[PET-OMat-S (machine-learned potential)] Na2CdCl4 (Cmmm): cell volume = 368.3 Å³, number of atoms in the cell = 14
[PBEsol] Na₂Co₂Ca₃BaN₂ (Fmmm): cell volume = 806.3 Å³, number of atoms in the cell = 40
[r2SCAN] Mn₂CaS₃ (P3̄m1): cell volume = 116.0 Å³, number of formula units Z = 1
[PET-MAD-S 1.6 (machine-learned potential)] lutetium orthotantalate (LuTaO₄) (P4̄m2): cell volume = 66.20 Å³, number of formula units Z = 1
[r²SCAN+U+rVV10] Mo₂Rb₃NBr₆ (I4/mmm): cell volume (Z = 2) = 767.5 Å³, volume per atom = 31.98 Å³
[PBEsol] Pb₂ClF₅ (I4mm): cell volume = 389.1 Å³, number of atoms in the cell = 16, volume per atom = 24.32 Å³
[optB86b-vdW] SnBe₂SiP₄ (I4̄): cell volume (16 atoms) = 292.5 Å³, volume per atom = 18.28 Å³
[r2SCAN] IrCoMnSi (F4̄3m): cell volume (Z = 4) = 197.8 Å³
[r2SCAN] Ir₃Y₂Ge (P6₃/mmc): cell volume (12 atoms) = 213.5 Å³, volume per atom = 17.79 Å³
[PET-OMat-S (machine-learned potential)] AlGa₇As₈ (P3m1): cell volume (16 atoms) = 380.4 Å³
[r2SCAN] GaFe₄Y₄ (C2/m): cell volume = 373.5 Å³, number of atoms in the cell = 18
[HSE06+D3] TiBrCl (Cm): cell volume (Z = 6) = 377.8 Å³
[r²SCAN+rVV10] Np₂MnTl₂S₆ (C2/m): cell volume = 590.9 Å³, number of atoms in the cell = 22
[SevenNet-0 (machine-learned potential)] Y₄LaSi₂O₁₂ (C2/m): cell volume (Z = 2) = 491.2 Å³
[r2SCAN] SrZn2MoN4 (P212121): cell volume = 446.7 Å³, number of formula units Z = 4
[r²SCAN+U] VCuAgO₄ (I4̄): cell volume = 195.4 Å³, number of atoms in the cell = 14
[EAM (force field)] hcp copper: cell volume (2 atoms) = 24.09 Å³
[r2SCAN] CdPt₄ (R3̄m): cell volume (hexagonal axes, 15 atoms) = 238.3 Å³, volume per atom = 15.89 Å³
[PBE+U] V₂TiSr₄O₁₀ (I4/mmm): cell volume (34 atoms) = 437.9 Å³
[r2SCAN] HfCaF₆ (Fm3̄m): cell volume = 615.0 Å³, number of formula units Z = 4, volume per atom = 19.22 Å³
[r2SCAN] BiGaSe₂ (C2/c): cell volume = 413.5 Å³, number of atoms in the cell = 16
[r²SCAN0] klockmannite cupric selenide (P6₃/mmc): cell volume (12 atoms) = 239.2 Å³
[r2SCAN] Sm₂VO₈P (I4̄m2): cell volume (24 atoms) = 321.1 Å³
[PBEsol] AlSnNaF₆ (P1): cell volume = 129.5 Å³, number of atoms in the cell = 9, volume per atom = 14.39 Å³
[r2SCAN] La2MnSi2 (C2/m): cell volume (Z = 4) = 477.6 Å³, volume per atom = 23.88 Å³
[AM05] indium mononitride (InN): cell volume (Z = 2) = 63.53 Å³
[r2SCAN] WErB₄ (Pbam): cell volume = 250.1 Å³, number of atoms in the cell = 24, volume per atom = 10.42 Å³
[r²SCAN+U] Ta₂NiMg₂O₈ (C2/c): cell volume (52 atoms) = 569.4 Å³
[PBEsol] Li8Zn (I4/mmm): cell volume (18 atoms) = 323.8 Å³
[PBE+U] Fe₆MgO₈ (Fm3̄m): cell volume (60 atoms) = 834.0 Å³, volume per atom = 13.90 Å³
[HSE06] InLi₂ (Cmcm): cell volume = 222.5 Å³, number of atoms in the cell = 12
[rVV10] ScSb₃Se₄Te₂ (Pm): cell volume (Z = 1) = 293.7 Å³, volume per atom = 29.37 Å³